First-principles data

r²SCAN+rVV10 run on gallium telluride (Ga2Te3) (Cm) finished: total DOS at the Fermi energy calculated with SOC = 0.25 per eV per atom
PBEsol run on Sn2Si2CGe3 (Cmm2), [001]–[010] shear strain: +4.5% finished: calculated bandgap energy = 0.00 eV
r2SCAN run on intermetallic Na2In (C2221) finished: G-modulus = 9.4 GPa, modulus of elasticity = 23.8 GPa, Poisson's ratio (μ) = 0.26, ρ = 3.04 g/cc, B = 16.4 GPa, universal anisotropy index A^U = 0.59
r2SCAN run on intermetallic CaNiIn4 (Cmcm) finished: elastic tensor component C11 = 109 GPa, elastic tensor component C12 = 31.1 GPa, elastic tensor component C13 = 50.9 GPa, elastic tensor component C22 = 110 GPa, elastic tensor component C23 = 43.0 GPa, elastic tensor component C33 = 86.4 GPa
r2SCAN run on Ba2PdPt3Zn4 (P-4m2) finished: number of 3d electrons per zinc atom in filled states = 10, band center ε_3d − EF of occupied Zn states = -7.28 eV
TPSSh run on TlGeSbI6 (P312) finished: calculated bandgap energy = 2.10 eV
r²SCAN+rVV10 run on thallium uranium telluride (Tl5UTe5) (P-1) finished: number of 5s electrons per tellurium atom in filled states = 1.7, barycentre of the filled part of the Te 5s band referenced to the valence band edge Ev = -10.55 eV, number of 5p electrons per tellurium atom in filled states = 4.2, barycentre of the filled part of the Te 5p band referenced to the valence band edge Ev = -1.91 eV
r²SCAN+rVV10 run on glassy Ge–Sb–Se (37 at.% Ge, 19 at.% Sb and 44 at.% Se) (remark: a learned potential made the glass) finished: mean Born effective charge of germanium = 1.78 e, mean Born effective charge of antimony = 1.27 e, mean Born effective charge of selenium = -2.05 e